Simulation summary

Hartree-Fock gives Ca2SrBr6 (space group P-62m) a unit cell volume of 290.7 Å³ and a number of formula units Z of 1. MACE-MPA-0 (machine-learned potential) predicts that Sn3N4 (space group I-43d) has a conventional cell volume of 433.8 Å³ and a number of atoms in the cell of 28. PBEsol predicts that GeBiSbTe4 (space group I-4m2) has a unit cell volume (14 atoms) of 437.6 Å³ and a volume per atom of 31.26 Å³. PBE predicts that orthorhombic TiSi2 (space group Immm, orthorhombic) has a unit cell volume of 85.54 Å³, a number of formula units Z of 2 and a volume per atom of 14.26 Å³. MACE-MPA-0 (machine-learned potential) predicts that rhombohedral ordered SnS0.25Te0.75 (space group R3m, rhombohedral) has a cell volume V (hexagonal axes) of 774.9 Å³, a number of atoms in the cell of 24 and a volume per atom of 32.29 Å³. LDA predicts that Mg3ZnO4 (space group Pmmm) has a conventional cell volume of 72.95 Å³ and a number of formula units Z of 1. r²SCAN+U+rVV10 gives monoclinic FeBr2 (space group C2/m, monoclinic) a unit-cell volume of 153.0 Å³, a number of atoms in the cell of 6 and a volume per atom of 25.50 Å³. r²SCAN+rVV10 gives triclinic AuSbS3 (space group P-1, triclinic) a volume of the conventional unit cell (Z = 2) of 229.8 Å³. HSE06+D3 predicts that trigonal BTe (space group P-3m1, trigonal) has a volume of the conventional unit cell of 84.94 Å³, a number of formula units Z of 2 and a volume per atom of 21.23 Å³. rev-vdW-DF2 gives KAg2SbS3 (space group P-1) a unit cell volume (Z = 4) of 685.7 Å³ and a volume per atom of 24.49 Å³. HSE06 predicts that monoclinic Na2SiN2 (space group C2/m, monoclinic) (remark: doubtful) has a unit cell volume (Z = 2) of 157.2 Å³ and a volume per atom of 15.72 Å³. r2SCAN gives monoclinic Ag4MnRu3(SO4)8 (space group C2/m, monoclinic) a cell volume V of 1226 Å³, a number of formula units Z of 2 and a volume per atom of 12.77 Å³. r2SCAN gives full-Heusler Co2VSi a unit cell volume (Z = 4) of 178.2 Å³. r2SCAN predicts that orthorhombic HfPdSi2 (space group Pmc2_1, orthorhombic) has a cell volume V (Z = 2) of 129.4 Å³ and a volume per atom of 16.18 Å³. r2SCAN gives hexagonal TiCoSi (space group P-62m, hexagonal) a volume of the unit cell of 114.5 Å³, a number of atoms in the cell of 9 and a volume per atom of 12.72 Å³. rev-vdW-DF2 gives tetragonal PbBiCuO2S (space group P4/nmm, tetragonal) a unit cell volume (12 atoms) of 212.0 Å³. r2SCAN gives trigonal SrLu2H4O2 (space group P-3m1, trigonal) a volume of the unit cell (Z = 1) of 115.3 Å³. PBEsol gives trigonal MgGeZn4O6 (space group P3, trigonal) a unit cell volume of 150.6 Å³ and a number of formula units Z of 1. PBEsol predicts that hexagonal SrB2 (space group P6/mmm, hexagonal) has a conventional cell volume (Z = 1) of 40.50 Å³. r²SCAN+rVV10 gives triclinic MgTiSnO2(AsO4)2 (space group P-1, triclinic) a volume of the conventional unit cell (Z = 2) of 376.2 Å³ and a volume per atom of 12.54 Å³. MACE-MPA-0 (machine-learned potential) gives MgAgSb (space group F-43m) a volume of the unit cell (12 atoms) of 285.1 Å³. HSE06 predicts that post-aragonite SrCO3 has a volume of the unit cell (10 atoms) of 118.7 Å³ and a volume per atom of 11.87 Å³. r2SCAN gives orthorhombic SrPbO3 (space group Pnma, orthorhombic) a unit cell volume (20 atoms) of 295.2 Å³. MACE-MPA-0 (machine-learned potential) gives tetragonal Sr2ZrHfO6 (space group I4/m, tetragonal) a conventional cell volume of 283.6 Å³ and a number of formula units Z of 2.